## Y4MgRuZn2 (space group R-3m, no. 166)
r2SCAN results
field gradient Vzz (Mg): -0.69 ×10²¹ V/m²
field gradient's asymmetry (Mg): 0.00
quadrupole coupling size (Mg): 3.33 MHz
highest NQR line (Mg): 0.998 MHz
field gradient Vzz (Ru): 5.24 ×10²¹ V/m²
field gradient's asymmetry (Ru): 0.00

## RhPd2Pt (space group P4/mmm, no. 123)
r2SCAN results
field gradient Vzz (Rh): -1.01 ×10²¹ V/m²
field gradient's asymmetry (Rh): 0.00

## Ba3Au2Bi2 (space group C2/m, no. 12)
r2SCAN+rVV10 results
field gradient Vzz (Bi): 76.0 ×10²¹ V/m²
field gradient's asymmetry (Bi): 0.59
quadrupole coupling size (Bi): 775 MHz
highest NQR line (Bi): 126 MHz

## SrCuScTe3 (space group P21/m, no. 11)
r2SCAN+rVV10 results
field gradient Vzz (Sr): 1.65 ×10²¹ V/m²
field gradient's asymmetry (Sr): 0.98
quadrupole coupling size (Sr): 12.2 MHz
highest NQR line (Sr): 1.87 MHz
field gradient Vzz (Cu): 1.27 ×10²¹ V/m²
field gradient's asymmetry (Cu): 0.31

## ScHf2Ti3N6 (space group C2/m, no. 12)
r2SCAN results
field gradient Vzz (Sc): -0.12 ×10²¹ V/m²
field gradient's asymmetry (Sc): 0.30
quadrupole coupling size (Sc): 0.638 MHz
highest NQR line (Sc): 0.135 MHz
field gradient Vzz (Hf): -0.72 ×10²¹ V/m²
field gradient's asymmetry (Hf): 0.14

## Ta4Nb3Zn (space group P4/mmm)
r2SCAN results
field gradient Vzz (Zn): -1.17 ×10²¹ V/m²
field gradient's asymmetry (Zn): 0.00
quadrupole coupling size (Zn): 3.47 MHz
highest NQR line (Zn): 1.04 MHz

## Ba8BiP4 (space group C2/m, no. 12)
r2SCAN+rVV10 results
field gradient Vzz (Bi): -39.7 ×10²¹ V/m²
field gradient's asymmetry (Bi): 0.11
quadrupole coupling size (Bi): 405 MHz
highest NQR line (Bi): 67.4 MHz

## Ba2Pt3IrO12 (space group C2/m, no. 12)
r2SCAN results
field gradient Vzz (Ba): -1.59 ×10²¹ V/m²
field gradient's asymmetry (Ba): 0.04
quadrupole coupling size (Ba): 9.05 MHz
highest NQR line (Ba): 4.53 MHz